Simulation summary

formula & symmetry & case & experimental value & theory & remark & result \\
\hline
MgGeZn2S4 & Pmm2 & - & - & r²SCAN+rVV10 & doubtful & conduction-band effective mass 0.46 mₑ \\
orthorhombic BaSi$_2$ & - & +1.2% biaxial strain in the (100) plane & unstrained BaSi2 (Pnma): band gap 1.3 eV & GW (G0W0@r²SCAN) & - & computed band gap E$_g$ 1.45 eV \\
LiCdPSe4 & I-4 & Pb substituting for Li, 1 in 5 & - & optB88-vdW & doubtful: it includes the strain energy of another functional's geometry & energy of substitution 2.76 eV \\
NiPd5 & P4/mmm & - & - & DFT (r2SCAN) & - & ρ × λ (worst axis) 9.35 ×10⁻¹⁶ Ω m²; degree of spin polarization of the current 21 % \\
Co$_2$TaAl & P4/mmm & - & - & DFT (r2SCAN) & - & optical reflectivity R at 450 nm 48 %; optical reflectivity R at 550 nm 48 %; optical reflectivity R at 633 nm 45 %; optical reflectivity R at 650 nm 44 % \\
MoPt$_{12}$Al$_3$ & P4/mmm & - & - & DFT (r2SCAN) & - & Fermi-level DOS projected onto Mo 4d orbitals (per eV per Mo atom) 1.01; Fermi-level DOS projected onto Pt 5d orbitals (per eV per Pt atom) 0.56; Fermi-level DOS projected onto Al 3p orbitals (per eV per Al atom) 0.072 \\
Ti$_2$CoRh & Fm$\bar{3}$m & - & - & DFT (r2SCAN) & - & cell volume per atom 14.2 A^3/atom \\
w-AlN & - & substitutional yttrium impurity at the aluminum site, in the growth that favours it most & - & r²SCAN with HSE06 band edges & - & defect formation energy at the valence band maximum (q = +1) 1.65 eV; defect formation energy at the valence band maximum (q = 0) 2.13 eV \\
cubic TiN (100) grown on cubic antiperovskite Na$_3$OCl (100), lattice match 2 & - & - & - & r²SCAN+rVV10 & this method failed a lab check: work of separation & ideal work of separation (W$_{sep}$) 0.672 J/m^2 \\
BiS$_2$ & C2/m & - & - & r²SCAN+rVV10 & - & κ$_L$ along a at room temperature (BTE, r2SCAN) 1.67 W/m-K; lattice thermal conductivity along the b axis at room temperature (BTE, r2SCAN) 2.50 W/m-K; lattice contribution to the c-axis thermal conductivity at room temperature from Boltzmann transport theory at the r2SCAN level 1.15 W/m-K; thermal-conductivity-weighted median phonon mean free path at room temperature from r2SCAN BTE calculations 20.0 nm; r2SCAN-BTE orientationally averaged lattice thermal conductivity at room temperature in the isotopically pure limit 1.64 W/m-K; four-phonon contribution to the total scattering rate of heat-carrying phonons at room temperature (BTE, r2SCAN) 12.3 % \\
L12 TiCo$_3$ & Pm$\bar{3}$m & -3.6% biaxial strain in the (111) plane & - & MEAM (force field) & without LO-TO splitting & highest-frequency Γ mode without LO–TO splitting 323 cm⁻¹ \\
Ta7Se12 & C2/m & - & - & r²SCAN+rVV10 & - & Bader volume averaged over Ta sites 14.3 Å^3; Bader volume averaged over Se sites 25.0 Å^3 \\
spinel MgIn$_2$S$_4$ & - & hydrogen interstitial defect, in the growth that favours it most & - & r²SCAN with HSE06 band edges & - & formation energy (E$_F$ = E$_g$/2) 1.09 eV \\
C$_{11}$H$_9$Cl$_2$NO$_2$ & P$\bar{1}$ & - & - & r²SCAN+rVV10 & - & m$_e$* (DOS) 4.0 mₑ; conduction-band effective DOS at room temperature 2e+20 cm^-3; ΔE to next CB 0.08 eV; valence-band hole effective mass 7.5 mₑ; hole DOS mass m$_{dh}$ 5.7 mₑ; N$_V$ (300 K) 3.4e+20 cm^-3 \\
SrIrAuGa$_2$ & P4/nmm & - & - & DFT (r2SCAN) & - & E$_{form}$ -0.62 eV/atom \\
ordered Hg$_{0.5}$Cd$_{0.5}$O & C2/m & substitutional chlorine impurity at the oxygen site, in equilibrium with the phases into which the crystal would decompose & - & r²SCAN with HSE06 band edges & further charges may be stable; The perfect crystal gains by a distortion that a defect or a carrier set off in another calculation, so it is probably unstable at 0 K, and these numbers are for the undistorted form & defect formation energy at the valence band maximum (q = 0) 2.06 eV; defect formation energy at the valence band maximum (q = -1) 4.58 eV \\
Y$_2$C & - & thin film exposing the (11$\bar{2}$0) face, about 7 Å thick, with Lu for the outermost Y & - & DFT-LDA & - & work function 3.10 eV \\
BaAu$_4$As$_2$ & C2/m & - & - & r²SCAN+rVV10 & - & Ba 5p PDOS per atom integrated over occupied states 6.0; barycentre of the filled part of the Ba 5p band referenced to the Fermi energy -13.76 eV; Au 5d PDOS per atom integrated over occupied states 9.6; barycentre of the filled part of the Au 5d band referenced to the Fermi energy -4.49 eV; As 4s PDOS per atom integrated over occupied states 1.8; barycentre of the filled part of the As 4s band referenced to the Fermi energy -11.05 eV \\
Mn$_2$RhGe & P4/mmm & - & - & MS-B86bl & - & DOS near E$_F$ (about ±0.2 eV) 0.587 states/eV per atom; mean magnitude of the group velocity on the Fermi surface 3.404 10⁵ m/s; spin polarization near the Fermi level -38.31 %; largest atomic spin magnetic moment 3.511 μB \\
NaGaSe$_2$ & I$\bar{4}$2d & - & - & r²SCANh & - & net magnetic moment μ 0.00 μ_B/atom \\
ZnSnTeO$_6$ & P$\bar{3}$1c & - & - & r²SCAN + spin-orbit coupling & - & valence-band spin-splitting energy 0.00 meV; linear-in-k valence-band spin-splitting parameter 0.00 eV Å; spin splitting Δ$_{CB}$ 0.00 meV; spin-splitting coefficient α for conduction electrons 0.00 eV Å \\
ZrSn$_2$S$_4$Se$_2$ & C2/m & +3% biaxial strain in the (001) plane & - & r²SCAN+D3(BJ) & - & strain-induced change in total energy 17.97 meV atom⁻¹; mean in-plane stress σ$_∥$ (positive = tensile) 3.863 GPa \\
L11 PdAg & R-3m & - & - & DFT-LDA & - & DOS near E$_F$ (about ±0.4 eV) 0.509 states/eV per atom \\
Ba$_5$ZnI$_4$ & I4/m & - & - & r²SCAN+rVV10 & - & electronic density of states at the Fermi level N(E$_F$) 0.61 per eV per atom \\
Cu$_3$Zn & Pmmn & - & - & DFT (r2SCAN) & - & Drude plasma frequency 8.49 eV; v$_F$,rms 11.3 ×10⁵ m/s; resistivity–mean free path product (ρλ) 7.94 ×10⁻¹⁶ Ω m²; smallest intraband plasma frequency 7.72 eV; Drude plasma energy (maximum over directions) 9.41 eV; ρλ along the most favorable axis 6.54 ×10⁻¹⁶ Ω m² \\
CrTeS & P3m1 & at 600 K & - & r²SCAN+rVV10 & - & median phonon MFP for thermal transport 15 nm; median group speed of heat-conducting phonon modes 1.9 km s⁻¹; median lifetime of heat-carrying phonons 6.3 ps \\
K$_3$NaMo$_2$O$_8$ & C2/c & - & - & DFT (r2SCAN) & - & Bader volume averaged over K sites 19.5 Å^3; Bader volume averaged over Na sites 8.3 Å^3; Bader volume averaged over Mo sites 11.0 Å^3; Bader volume averaged over O sites 18.5 Å^3 \\
Hf$_2$CuZn & Fm$\bar{3}$m & - & - & DFT (r2SCAN) & - & Hf atomic magnetic moment μ(Hf) 0.25 μB; Cu atomic magnetic moment μ(Cu) 0.07 μB \\
Rb2LiAuH6 & I4/mmm & +1% uniaxial strain along [100], other dimensions held & - & PBEsol+D3 & doubtful & hole effective mass m$_h$* harmonically averaged over directions 0.830 mₑ \\
RaMn(PO4)F2 & P21/c & - & - & r²SCAN+U & - & magnitude of m$_s$(Mn) with SOC 3.34 μB \\
AgSn$_5$ & Cmmm & - & - & DFT (r2SCAN) & - & Fermi-level DOS projected onto Ag 4d orbitals (per eV per Ag atom) 0.064; Fermi-level DOS projected onto Sn 5s orbitals (per eV per Sn atom) 0.094; Fermi-level DOS projected onto Sn 5p orbitals (per eV per Sn atom) 0.45 \\
La$_4$SbSe$_2$S & Imma & - & - & r²SCAN+rVV10 & - & Fermi-level DOS including spin-orbit effects 0.52 per eV per atom \\